First-principles data

C10H12CoN2O6S (space group C2/c)
functional: r2SCAN+rVV10
per-atom electron population of the occupied C(2p) states: 2.6
carbon 2p band centre (filled states only, valence band top at zero): -5.61 eV
per-atom electron population of the occupied O(2p) states: 5.0
oxygen 2p band centre (filled states only, valence band top at zero): -4.66 eV
per-atom electron population of the occupied S(3p) states: 1.2
sulfur 3p band centre (filled states only, valence band top at zero): -7.46 eV

Li-Ti-Pt-In compound LiTiPtIn (space group F-43m, #216), temperature: 600, carriers: holes, doping: 19
functional: AMSET, without screening, in r2SCAN with spin-orbit coupling
hole mobility at 600 K (AMSET): 11 cm²/(V s)
Seebeck coefficient calculated with AMSET at 600 K and a hole concentration of 10¹⁹ cm⁻³: 642 μV/K
AMSET power factor S²σ at optimal hole doping at 600 K: 85.0 μW/(cm K²)

Ca3Mg7Ga4 (space group C2/m)
functional: DFT-r2SCAN
volume-normalized absorption cross section of a small nanosphere in water (400–700 nm): 17 μm²/μm³
volume-normalized absorption cross section of a small nanosphere in water (700–1350 nm): 4.3 μm²/μm³

Ba-Pd-Cu compound Ba<sub>12</sub>Pd<sub>5</sub>Cu (space group C2/m, #12)
functional: r2SCAN+rVV10
per-atom electron population of the occupied Ba(5p) states: 6.0
centre of gravity of the occupied Ba 5p states with respect to the Fermi energy: -14.35 eV
per-atom electron population of the occupied Pd(4d) states: 9.7
centre of gravity of the occupied Pd 4d states with respect to the Fermi energy: -3.04 eV
per-atom electron population of the occupied Cu(3d) states: 9.9
centre of gravity of the occupied Cu 3d states with respect to the Fermi energy: -3.13 eV

ZrSi<sub>2</sub>CGe<sub>2</sub> (space group Imm2, #44)
functional: DFT-r2SCAN
atomic volume: 18.7 Å3/atom

Sr<sub>3</sub>PdGa<sub>10</sub>O<sub>20</sub> (strontium palladium gallium oxide) (space group C2/m, #12)
functional: DFT-r2SCAN
per-atom electron population of the occupied Pd(4d) states: 7.9
palladium 4d band centre (filled states only, valence band top at zero): -3.40 eV
per-atom electron population of the occupied Ga(4s) states: 0.5
gallium 4s band centre (filled states only, valence band top at zero): -5.80 eV
per-atom electron population of the occupied Ga(4p) states: 0.8
gallium 4p band centre (filled states only, valence band top at zero): -3.55 eV

tricalcium silicate (space group P-43m, #215)
functional: DFT-HSE06
remark: without LO-TO splitting
ω<sub>max</sub>(Γ): 942 cm-1

Mg2Ag6Ga3 (space group P-1)
functional: DFT-r2SCAN
product of resistivity and electron mean free path along the least favourable axis: 18.1 ×10⁻¹⁶ Ω m²

RaHCl (space group P4/nmm)
functional: r2SCAN+rVV10
Cl NQR frequency ν<sub>NQR</sub> (highest line): 0.843 MHz

C<sub>3</sub>H<sub>14</sub>N<sub>2</sub>O<sub>11</sub>S<sub>2</sub>U (space group P2/c, #13)
functional: r2SCAN+rVV10
mean N Bader volume: 12.1 Å³
mean H Bader volume: 4.0 Å³
mean U Bader volume: 14.5 Å³
mean C Bader volume: 8.0 Å³
mean O Bader volume: 16.0 Å³
mean S Bader volume: 3.5 Å³

R-3c Ga<sub>2</sub>O<sub>3</sub> (0001) with a Fm-3m Pd (111) overlayer
functional: r2SCAN+rVV10
closest atomic contact across the interface: 2.38 Å
interfacial dipole shift: 0.0501 eV

strontium stannate (space group P2<sub>1</sub>/m, #11)
functional: DFT-r2SCAN
elastic modulus c<sub>46</sub>: 1.2 GPa

Cu<sub>2</sub>MgO<sub>4</sub> (copper magnesium oxide) (space group I4<sub>1</sub>/a, #88), at 300 K
functional: DFT-r2SCAN
frequency ω at which the normalized cumulative κ<sub>L</sub> of 100 nm grains reaches 50%: 97 cm-1
frequency ω at which the normalized cumulative κ<sub>L</sub> of 100 nm grains reaches 90%: 302 cm-1

hexagonal GeSb4Te7 (space group P-3m1), +1.6% uniaxial strain along [1-100]
functional: rVV10
remark: without LO-TO splitting
ω<sub>max</sub>(Γ): 156 cm-1

Ag-Cu-In compound Ag<sub>2</sub>Cu<sub>3</sub>In (space group P-62m, #189)
functional: DFT-HSE06
remark: doubtful: it includes the strain energy of another functional's geometry
E<sub>f</sub>: 0.05 eV atom⁻¹

ordered Sr<sub>0.5</sub>Ca<sub>0.5</sub>Au<sub>2</sub>Zn (space group R-3m, #166)
functional: DFT-r2SCAN
V<sub>zz</sub> at the Sr nucleus: -4.20 ×10²¹ V/m²
Sr-site field-gradient asymmetry parameter: 0.00
magnitude of the Sr quadrupole coupling constant: 31.0 MHz
Sr NQR frequency ν<sub>NQR</sub> (highest line): 5.16 MHz
V<sub>zz</sub> at the Ca nucleus: -1.42 ×10²¹ V/m²
Ca-site field-gradient asymmetry parameter: 0.00

AgCuIn<sub>2</sub>Se<sub>4</sub> (silver copper indium selenide) (space group I-4, #82)
functional: DFT-r2SCAN
E<sub>f</sub>: -0.54 eV atom⁻¹

Ta<sub>4</sub>PtC<sub>2</sub> (tantalum platinum carbide) (space group Cmcm, #63)
functional: DFT-r2SCAN
bare conduction-electron plasma energy E<sub>p</sub>: 3.40 eV
minimum unscreened ħω_p over polarizations: 2.35 eV
lowest plasmon excitation energy: 21.88 eV
percentage of solar radiation absorbed by an opaque slab: 41 %
luminous transmittance T<sub>lum</sub> for a 10 nm thin film: 23 %
hyperbolic window width: 0.00 eV

Y2IrZn (space group P21/m)
functional: DFT-r2SCAN
mean Y Bader volume: 16.6 Å³
mean Ir Bader volume: 32.7 Å³
mean Zn Bader volume: 23.1 Å³

Pt<sub>4</sub>AuSe<sub>8</sub> (platinum gold selenide) (space group F-43m, #216)
functional: DFT-r2SCAN
volume-normalized absorption cross section of a small nanosphere in water (400–700 nm): 12 μm²/μm³
volume-normalized absorption cross section of a small nanosphere in water (700–1350 nm): 3.6 μm²/μm³

Pd-Cu-Au compound Pd<sub>3</sub>Cu<sub>4</sub>Au<sub>2</sub> (space group C2/m, #12)
functional: DFT-r2SCAN
bulk modulus B: 169 GPa

CaAuAs (calcium gold arsenide) (space group P6<sub>3</sub>/mmc, #194)
functional: DFT-r2SCAN
remark: without LO-TO splitting
ω<sub>max</sub>(Γ): 229 cm-1

L12 Ag<sub>3</sub>Mg
functional: isotropic Eliashberg theory in r2SCAN
superconducting critical temperature T<sub>c</sub> from the isotropic Eliashberg equations: 0.0 K

Nb<sub>2</sub>Hf<sub>2</sub>Sr<sub>3</sub>KO<sub>12</sub> (space group P-4m2, #115), temperature: 300
functional: PET-OMAD, anharmonic (SCPH), at 300 K, on a structure that the potential relaxed and DFT didn't
V(300 K) from SCPH with an ML potential: 13.37 Å3/atom